Within DFT-r2SCAN, BaZn(BO3)F (space group P-6) is found to have a cell volume V (Z = 1) of 95.27 Å³ and a volume per atom of 13.61 Å³.
Within r²SCAN+rVV10, Mo2S (space group P4/nmm) is found to have a cell volume V of 97.38 Å³ and a number of atoms in the cell of 6.
TiCrMo (space group Imma) was studied in DFT-PBEsol, where its cell volume V equals 176.6 Å³, its number of formula units Z equals 4 and its volume per atom equals 14.71 Å³.
Ba9Nb7F53 (space group P1) was studied in DFT-r2SCAN, where its cell volume V equals 984.6 Å³ and its number of formula units Z equals 1.
Within SCAN, KAl3(SO4)2(OH)6 (space group R-3m) is found to have a cell volume V (hexagonal axes) of 719.2 Å³, a number of formula units Z of 3 and a volume per atom of 9.220 Å³.
V3PtN (space group Pmmm) was studied in DFT-r2SCAN, where its cell volume V equals 59.60 Å³ and its number of atoms in the cell equals 5.
Co3PtMn4 (space group Im-3m) was studied in r²SCAN+rVV10, where its cell volume V (Z = 2) equals 197.8 Å³ and its volume per atom equals 12.36 Å³.
Within MACE-MPA-0 (machine-learned potential), ScSi2TaO8 (space group I-4) is found to have a cell volume V of 233.7 Å³ and a number of formula units Z of 2.
Na4WO5 (space group I4) was studied in DFT-r2SCAN, where its cell volume V (Z = 2) equals 246.6 Å³.
Within DFT-HSE06, Cu2ZnSiTeSe3 (space group Cm) is found to have a cell volume V of 364.6 Å³, a number of atoms in the cell of 16 and a volume per atom of 22.79 Å³.
Li4Ga4S4TeSe3 (space group P1) was studied in PET-OMat-S (machine-learned potential), where its cell volume V equals 366.8 Å³, its number of formula units Z equals 1 and its volume per atom equals 22.92 Å³.
Within DFT-r2SCAN, Ti2CuZn3 (space group P6_3/mmc) is found to have a cell volume V (12 atoms) of 172.6 Å³.
Within DFT (LDA), SnWO5 (space group I4mm) is found to have a cell volume V of 259.1 Å³, a number of atoms in the cell of 14 and a volume per atom of 18.51 Å³.
Within DFT-r2SCAN, CaLaAu2Zn2 (space group P-3m1) is found to have a cell volume V (Z = 1) of 135.9 Å³.
GaAl2AsSb2 (space group Imm2) was studied in DFT-PBE, where its cell volume V (Z = 2) equals 337.1 Å³ and its volume per atom equals 28.09 Å³.
V3PN (space group Cmcm) was studied in DFT-r2SCAN, where its cell volume V (Z = 4) equals 219.5 Å³.
Si2C (space group I-4m2) was studied in GFN1-xTB (tight binding), where its cell volume V equals 171.5 Å³ and its number of atoms in the cell equals 12.
Within DFT-r2SCAN, Mg2Be4S3Se3 (space group P3m1) is found to have a cell volume V of 222.2 Å³ and a number of formula units Z of 1.
Within MS1, SnPbTe2 (space group R-3m) is found to have a cell volume V (hexagonal axes, 12 atoms) of 393.9 Å³.
pyrite-type SiN2 was studied in DFT-r2SCAN, where its cell volume V (Z = 4) equals 87.48 Å³.
zinc-blende Si0.5Ge0.5 was studied in DFT-PBEsol, where its cell volume V equals 169.9 Å³, its number of atoms in the cell equals 8 and its volume per atom equals 21.24 Å³.
Cs3Bi (space group Cmcm) was studied in DFT-PBE, where its cell volume V (16 atoms) equals 1037 Å³.
Fr4AuI3 (space group Cmmm) was studied in r²SCAN+rVV10, where its cell volume V equals 908.3 Å³ and its number of formula units Z equals 2.
Within SevenNet-0 (machine-learned potential), In2SnTe (space group I-42d) is found to have a cell volume V of 605.6 Å³ and a number of atoms in the cell of 16.